formula, symmetry, theory, result
Sc₄Nb₂In₃N₃, C2/c, r²SCAN, cell volume 789.1 Å³; number of formula units Z 4
wurtzite cadmium sulfide, -, GGA-PBEsol, cell volume V 99.28 Å³; number of formula units Z 2; volume per atom 24.82 Å³
SnSiSe3, R-3, AM05, "unit cell volume (hexagonal axes, 30 atoms) 740.2 Å³"
CdZnO2, P-4m2, PET-OMat-S (machine-learned potential), volume of the conventional unit cell 58.19 Å³; number of formula units Z 1
Sr₄CoP₃, P2₁/m, r²SCAN, cell volume V 449.3 Å³; number of atoms in the cell 16
CaMgSn, F-43m, GGA-PBEsol, unit-cell volume (12 atoms) 353.1 Å³; volume per atom 29.43 Å³
Fe2Ge3, P-4c2, PBE0, volume of the conventional unit cell 295.0 Å³; number of atoms in the cell 20
Li₂CuSb, F4̄3m, r²SCAN, unit cell volume 249.8 Å³; number of formula units Z 4